Calculated properties

Measurements on MgSnO3 (phase not stated) find a thermal conductivity of 0.0808 W/(cm K) (321.7 K, bulk density 5.18 g/cm3, water absorption 0.26%).
Task: estimate the GGA-PBEsol result for MgSnO3 (R3c).
Answer: lowest zone-center optical phonon frequency (negative if imaginary) 186.6 cm⁻¹, lattice thermal conductivity (κxx + κyy + κzz)/3 at 300 K 15.74 W/m-K, phonon thermal conductivity perpendicular to the c-axis at 300 K 14.66 W/m-K, phonon thermal conductivity along the c-axis at 300 K 17.89 W/m-K and directionally averaged lattice thermal conductivity at 300 K without isotope scattering 16.12 W/m-K

Q: What does HSE give for Ac(OH)S (P3m1)?
A: The computed band gap is 2.99 eV.

Task: estimate the rVV10 result for palladium nickel telluride (PdNiTe4) (P2/m) (+4.5% [001]/[010] shear strain).
Answer: density of states within about 0.2 eV of the Fermi energy 0.528 states/eV per atom, elastic strain energy 5.816 meV atom⁻¹ and shear component of the stress tensor 1.642 GPa

Q: What does r²SCAN give for rubidium sodium rhenium hydride (RbNaReH9) (Pnma)?
A: The ΔE_hull is 0.0 meV atom⁻¹, the cohesive energy Ec is 2.85 eV per atom, the calculated density is 3.82 g/cm^3 and the E_form (SOC) is -0.306 eV per atom.

Q: What does r²SCAN give for Y2ScRuGa3Ge2 (Amm2)?
A: The Y-site Vzz is 2.78 ×10²¹ V/m², the asymmetry parameter of the electric field gradient at Y is 0.74, the Sc-site Vzz is 1.54 ×10²¹ V/m², the asymmetry parameter of the electric field gradient at Sc is 0.78, the Sc quadrupolar coupling constant CQ (absolute value) is 8.20 MHz and the highest Sc NQR frequency is 1.64 MHz.

Q: What does derived from HSE06, and from the study of self-trapping (r2SCAN, with the carrier's self-interaction removed), with any spin-orbit correction give for Na4MgAl2GeO8 (Pc)?
A: The computed band gap (including any spin-orbit correction) minus the self-trapped hole level depth is 2.79 eV.

Q: What does r²SCAN give for a (110) slab of titanium gold hydride (Ti3AuH3) (Pm-3n) (half a plane of Au termination above TiH)?
A: The mean tensile surface stress (τ11 + τ22)/2 is 1.6 N/m.

Q: What does GGA-PBEsol give for a (100) slab of Hf-Zr-Nb-Sn compound HfZrNb2Sn2 (I4mm) (4.0 Å thick layer)?
A: The density of states within about 0.2 eV of the Fermi energy is 1.292 states/eV per atom.

Q: What does r²SCAN give for Ti6Au2ON (Fm-3m)?
A: The plasma energy is 2.81 eV, the r.m.s. Fermi speed is 3.26 ×10⁵ m/s, the bulk resistivity × electron mean free path is 23.1 ×10⁻¹⁶ Ω m² and the current spin polarisation P is -34 %.

Task: estimate the r2SCAN+rVV10 result for zirconium molybdenum sulfide (ZrMoS4) (Pmmn).
Answer: lowest zone-center optical phonon frequency (negative if imaginary) 24.86 cm⁻¹

Task: estimate the r²SCAN result for Sc5RuAu4 (P4/mmm).
Answer: CIE 1976 lightness 70, a* coordinate in CIELAB color space 3, CIE 1976 b* coordinate 8 and chroma C* 8

Q: What does r²SCAN give for sodium plutonium fluoride (Na2PuF6) (Immm)?
A: The distance between the nearest plutonium and fluorine atoms is 2.19 Å and the distance between the nearest sodium and fluorine atoms is 2.39 Å.

Task: estimate the rVV10 result for C8H10N2O6 (P1) (+1.2% uniaxial deformation along [100]) (remark: doubtful).
Answer: conduction-band effective mass 4.87 mₑ

Task: estimate the r²SCAN result for the La-Ni-Al compound La3NiAl5 (P-62m).
Answer: free-carrier plasma energy without interband screening 2.41 eV, unscreened plasma energy (minimum over polarisation directions) 2.33 eV, lowest plasmon energy ħω_pl 12.98 eV, total solar absorptance of an opaque surface 43 %, T_lum (film thickness 10 nm) 19 % and spectral extent of optical hyperbolicity 0.00 eV

Q: What does r²SCAN give for calciotantite (CaTa4O11)?
A: The ordinary index of refraction no (E ⊥ c) is 2.158 and the refractive index for polarisation parallel to the c-axis is 2.215.

Task: estimate the r2SCAN+rVV10 result for chalcopyrite InAlAs2.
Answer: conduction-band effective mass 0.09 mₑ